Computed values

| compound | symmetry | theory | result |
|---|---|---|---|
| Mg₃Zn₂Se₅ (magnesium zinc selenide) | C2/m | MACE-MPA-0 (machine-learned potential) | cell volume V 404.3 Å³; number of atoms in the cell 20 |
| Al₄Ga₃N₃As₄ | Imm2 | DFT (r2SCAN) | cell volume V (28 atoms) 473.2 Å³ |
| Mo₁₆RuZn₅Li₂O₅₆ | P1 | DFT (r2SCAN) | cell volume V (80 atoms) 1438 Å³ |
| ZnAgSO₄F | C2/c | PBEsol+D3 | cell volume V 374.7 Å³; number of formula units Z 4; volume per atom 11.71 Å³ |
| K₄U₃O₁₆As₂ | P2₁/c | DFT (r2SCAN) | cell volume V (Z = 2) 836.5 Å³ |
| InGa₂AlSb₄ (indium gallium aluminum antimonide) | R3m | DFT-PBEsol | cell volume V (hexagonal axes) 724.3 Å³; number of formula units Z 3; volume per atom 30.18 Å³ |
| InKSbH | R3m | DFT (r2SCAN) | cell volume V (hexagonal axes, Z = 3) 351.7 Å³ |
| TiCuAu₈ intermetallic | C2/m | DFT-PBEsol | cell volume V (Z = 2) 325.6 Å³; volume per atom 16.28 Å³ |
| Ca₂Sr₂NaB₃N₆ | Fmmm | AM05 | cell volume V (Z = 4) 794.8 Å³; volume per atom 14.19 Å³ |
| Cs₂Po₂Se₃ | C2/m | r2SCAN+rVV10 | cell volume V 534.7 Å³; number of formula units Z 2 |
| B2 ScAg | Pm-3m | PET-OMAD-S (machine-learned potential) | cell volume V (2 atoms) 38.62 Å³ |
| MgCdSSe | Pmm2 | DFT-PBE | cell volume V 105.3 Å³; number of formula units Z 1; volume per atom 26.33 Å³ |